anti-CdI2-type tantalum hemicarbide was studied in LDA (VWN), where its DOS near E$_{F}$ (about ±0.2 eV) equals 0.249 states/eV per atom. Within DFT-HSE06, a (10$\bar{1}$0)-oriented surface of InTi$_{2}$N MAX phase (7.9 Å film) is found to have a DOS near E$_{F}$ (about ±0.2 eV) of 0.552 states/eV per atom. Within MS1, A15 SnV$_{3}$ (Pm$\bar{3}$n, No. 223) (+0.5% biaxial strain in the (001) plane) is found to have a DOS near E$_{F}$ (about ±0.2 eV) of 1.393 states/eV per atom, an E(ε) − E(0) of 0.705 meV/atom and a mean in-plane normal stress in the tension-positive convention of 1.795 GPa. CuHgBeSe$_{3}$ (Imm2, No. 44) was studied in BEEF-vdW, where its DOS near E$_{F}$ (about ±0.2 eV) equals 0.383 states/eV per atom.